1. FeCo2PtNi4 (Pmmm): HISS cell volume (8 atoms) 99.17 Å³
2. BiSbSeTe2 (P2/m): PET-OMAD-S+D3(BJ) (machine-learned potential) cell volume 289.1 Å³, number of formula units Z 2
3. Be4Se3S (Amm2): PBEsol cell volume 271.0 Å³, number of atoms in the cell 16
4. Zr4O3 (R-3m): r2SCAN cell volume (hexagonal axes, Z = 3) 329.5 Å³
5. Ru12Zr2Si7 (P-6): r2SCAN cell volume (21 atoms) 300.3 Å³
6. NiIr2 (Immm): PET-OMAD-S (machine-learned potential) cell volume (6 atoms) 77.49 Å³, volume per atom 12.91 Å³
7. Sc3Y3AsS5 (Cm): r2SCAN cell volume (24 atoms) 479.9 Å³, volume per atom 20.00 Å³
8. AlTi3N (Cmcm): LDA cell volume 264.4 Å³, number of formula units Z 4
9. Au2AgSb (Pmmm): r2SCAN cell volume 86.70 Å³, number of formula units Z 1
10. Fe2Nd2O3Se2 (I4/mmm): r2SCAN cell volume 302.9 Å³, number of atoms in the cell 18
11. Sc4Al3N7 (R-3m): PET-OMat-S (machine-learned potential) cell volume (hexagonal axes, 42 atoms) 428.7 Å³
12. Ag6RbCsSe4 (Cm): r2SCAN cell volume (24 atoms) 620.9 Å³, volume per atom 25.87 Å³
13. ZrHfMg2N4 (P2/m): PET-OMat-S (machine-learned potential) cell volume (8 atoms) 91.87 Å³
14. Ga4Fe3Sc2 (Cmc21): r2SCAN cell volume (Z = 4) 558.0 Å³
15. Zn3S2Se (P31m): r2SCAN cell volume 247.2 Å³, number of formula units Z 2
16. Pd5Mo (Cmmm): PBEsol cell volume 174.9 Å³, number of formula units Z 2, volume per atom 14.57 Å³
17. PdPtLa2P2 (P-6m2): PBEsol cell volume 122.9 Å³, number of formula units Z 1
18. NbSiBi (P4/nmm): PBEsol cell volume (Z = 2) 114.6 Å³
19. Mn2Li3GeP (P4mm): PBE cell volume (Z = 1) 102.8 Å³
20. Fe4NiAgF15 (P21/m): r2SCAN+U cell volume 553.1 Å³, number of formula units Z 2
21. CoMgO2 (Ama2): PBE cell volume 402.7 Å³, number of formula units Z 8
22. Al3Ti2Zr2 (Cmmm): PBEsol cell volume (Z = 2) 245.7 Å³
23. AuAsTe (Cm): PBEsol cell volume 138.2 Å³, number of formula units Z 2
24. TaNbN2 (P-6): r2SCAN cell volume 136.8 Å³, number of formula units Z 3
25. Ni3P (P42/n): r2SCAN+rVV10 cell volume 338.2 Å³, number of formula units Z 8
26. GaAgOS (P21/c): r2SCAN cell volume (16 atoms) 291.6 Å³
27. Tl2MgS4 (R-3m): BEEF-vdW cell volume (hexagonal axes) 561.5 Å³, number of formula units Z 3
28. HgCdSeTe (P3m1): MACE-MPA-0 (machine-learned potential) cell volume 134.5 Å³, number of atoms in the cell 4
29. In5Rh6Li (C2/m): r2SCAN cell volume (24 atoms) 382.8 Å³, volume per atom 15.95 Å³
30. Hg2Zn5S6Se (R3m): SevenNet-l3i5 (machine-learned potential) cell volume (hexagonal axes) 944.5 Å³, number of formula units Z 3
31. V2NbTaN4 (Pmm2): HSE12s cell volume 75.87 Å³, number of atoms in the cell 8
32. Pt2YPr2 (C2/m): r2SCAN cell volume (20 atoms) 531.6 Å³